Simulation summary

Y3RuAg (space group C2/m) by DFT (r2SCAN) -> elastic tensor component C46 1.0 GPa
orthorhombic GaCo2Sm6 (space group No. 71) by DFT (r2SCAN) -> elastic tensor component C44 23.1 GPa, elastic tensor component C55 18.4 GPa, elastic tensor component C66 25.0 GPa
monoclinic Au5Cu2La4 (space group No. 10) by DFT (r2SCAN) -> elastic tensor component C11 91.3 GPa, elastic tensor component C12 60.7 GPa, elastic tensor component C13 72.3 GPa, elastic tensor component C22 96.4 GPa, elastic tensor component C23 65.6 GPa, elastic tensor component C33 88.8 GPa
MgPdIr2O6 (space group Cmmm) by DFT (r2SCAN) -> elastic tensor component C11 325 GPa, elastic tensor component C12 155 GPa, elastic tensor component C13 126 GPa, elastic tensor component C22 328 GPa, elastic tensor component C23 138 GPa, elastic tensor component C33 390 GPa
monoclinic Y6Ge3AsS2 (space group No. 12) by DFT (r2SCAN) -> elastic tensor component C11 173 GPa, elastic tensor component C12 33.2 GPa, elastic tensor component C13 27.2 GPa, elastic tensor component C22 116 GPa, elastic tensor component C23 73.9 GPa, elastic tensor component C33 124 GPa
orthorhombic C5H6AgN3O2 (space group No. 43) by r2SCAN+rVV10 -> elastic tensor component C44 5.0 GPa, elastic tensor component C55 14.8 GPa, elastic tensor component C66 12.5 GPa
orthorhombic ScYBa2S5 (space group No. 36) by r2SCAN+rVV10 -> elastic tensor component C44 31.2 GPa, elastic tensor component C55 28.3 GPa, elastic tensor component C66 33.4 GPa
monoclinic InMgAgSe3 (space group No. 8) by r2SCAN+rVV10 -> elastic tensor component C46 -5.1 GPa